Calculated properties

formula  space group  method  energy separation to the next valence band of the same spin [eV]
monoclinic BiCuIrO6  Pc, monoclinic  r2SCAN  0.00
CsEuMnO3  Cmcm  r2SCAN+U  0.00
TlCdVF6  Imma  r2SCAN+U  0.11
Lu4MnS7  Cm  r2SCAN  0.02
tetragonal Cl5CsMnTl2  I4/mcm, tetragonal  r2SCAN+U+rVV10  0.00
orthorhombic O4Ti3  Fmm2, orthorhombic  r2SCAN+U  0.18
trigonal Nb2O9Sr3V  P-3m1, trigonal  r2SCAN+U  0.09
Sr3NiOs2O9  P-3m1  r2SCAN+U  0.00
trigonal NiNpO6Tb  P-31c, trigonal  r2SCAN+U  0.07
triclinic CrLa3O12Ti3  P1, triclinic  r2SCAN+U  0.00
rhombohedral BrH2Pu  R-3m, rhombohedral  r2SCAN+rVV10  0.01
monoclinic F5SrZn  C2/c, monoclinic  r2SCAN  0.35
monoclinic AgCl6CsY  C2, monoclinic  r2SCAN+rVV10  0.25
BaIn2PaCl8  Pmmm  r2SCAN+rVV10  0.63
orthorhombic Ac3O7W  Cmcm, orthorhombic  r2SCAN+U  1.88
trigonal CeCl6Ni  P-31m, trigonal  r2SCAN+U+rVV10  0.00
orthorhombic CrF6FrZn  Imma, orthorhombic  r2SCAN+U  0.14
RaMn2O3  Immm  r2SCAN+U  0.30
rhombohedral FeLuO6Sr3  R-3c, rhombohedral  r2SCAN+U  0.00
triclinic C12H8CuMo3N4O11  P-1, triclinic  r2SCAN+rVV10  0.25
Co2O(AsO4)  Pnnm  r2SCAN+U  0.22
monoclinic KTe6Tl3U2  C2/m, monoclinic  r2SCAN+rVV10  0.03
scheelite-type CrO4Y  -  r2SCAN+U  1.47
rhombohedral In2NiO6Pb  R3, rhombohedral  r2SCAN+U  0.00